compound	space group	functional	remark	result
PtMg2	Fm-3m	DFT (PBEsol)	-	cell volume (Z = 4) 240.1 Å³
Ti2YScO6	P3m1	DFT (PBE)	-	cell volume (Z = 1) 109.9 Å³
V4O7F5	P1	r2SCAN+U	-	cell volume (Z = 1) 200.5 Å³
W4SO7	R3	SG4	-	cell volume (hexagonal axes) 383.9 Å³; number of formula units Z 3; volume per atom 10.66 Å³
WMoRhAl5	P4/mmm	r2SCAN meta-GGA	-	cell volume 118.4 Å³; number of formula units Z 1
HfSnS4	Imma	MACE-MPA-0 (machine-learned potential)	-	cell volume 574.5 Å³; number of atoms in the cell 24
LaYO2(O2)	Cm	r2SCAN+rVV10	-	cell volume 168.0 Å³; number of atoms in the cell 12
Mg2HgZnO4	Amm2	MACE-MPA-0 (machine-learned potential)	-	cell volume (16 atoms) 228.7 Å³
Li7CmO6	P1	r2SCAN meta-GGA	-	cell volume 140.8 Å³; number of atoms in the cell 14
MgCd4O5	I-4	SevenNet-l3i5 (machine-learned potential)	-	cell volume (20 atoms) 320.8 Å³
NaHF(BF4)	Pc	r2SCAN meta-GGA	-	cell volume (16 atoms) 179.7 Å³
La2Au4AgAl	R-3m	DFT (PBE)	-	cell volume (hexagonal axes) 544.9 Å³; number of atoms in the cell 24
ZrHf4N5	R-3m	MACE-MPA-0 (machine-learned potential)	-	cell volume (hexagonal axes) 353.3 Å³; number of formula units Z 3
HfNb	Pm-3m	DFT (PBE)	-	cell volume 39.82 Å³; number of atoms in the cell 2
SrY2Ir2	I4/mmm	r2SCAN meta-GGA	-	cell volume (Z = 2) 257.3 Å³
Ge9Si	I-4	r2SCAN+SOC	-	cell volume 450.3 Å³; number of formula units Z 2
Ba2NbMoO6	Fm-3m	r2SCAN+U	-	cell volume (40 atoms) 557.2 Å³
BaAg2Te2	I4/mmm	PET-OMat-S+D3(BJ) (machine-learned potential)	-	cell volume (Z = 2) 283.1 Å³
Nb2W2S7Te	P3m1	r2SCAN+D3(BJ)	-	cell volume (12 atoms) 233.2 Å³
Zn2SnGeN4	Pc	HSE06 hybrid DFT	-	cell volume 198.2 Å³; number of formula units Z 2; volume per atom 12.39 Å³
TiFeAs	Pnma	r2SCAN meta-GGA	-	cell volume (12 atoms) 169.6 Å³
paramontroseite VO2	-	DFT (PBEsol)	-	cell volume (12 atoms) 125.0 Å³; volume per atom 10.41 Å³
LiZr2Sb3	P-4m2	r2SCAN meta-GGA	-	cell volume (Z = 1) 138.1 Å³
Ni3Ag	Pm-3m	rVV10	-	cell volume (4 atoms) 51.14 Å³
ZrMo2O8	Pmn21	r2SCAN+SOC	-	cell volume 398.8 Å³; number of atoms in the cell 22
BaZn2GeAl	I4mm	SevenNet-0 (machine-learned potential)	doubtful: it relaxed to a cell whose proportions differ from the given one's by over 8%	cell volume (Z = 2) 227.4 Å³
InSnBSe5	P-1	r2SCAN+rVV10	-	cell volume (16 atoms) 421.8 Å³
TaNbCN	Pmm2	SevenNet-0 (machine-learned potential)	-	cell volume (Z = 1) 45.76 Å³; volume per atom 11.44 Å³
LuAu2GaS4	I-4	PET-MAD-S 1.6 (machine-learned potential)	-	cell volume (Z = 2) 364.4 Å³
Nb8Ti3AlMo4	Pm-3m	MACE-MPA-0 (machine-learned potential)	-	cell volume (Z = 1) 270.9 Å³
Mg3Rh2Cu	Cmmm	HSE06 hybrid DFT	-	cell volume 178.4 Å³; number of formula units Z 2; volume per atom 14.87 Å³
LaAl2Ge2	P-3m1	r2SCAN meta-GGA	-	cell volume (Z = 1) 112.4 Å³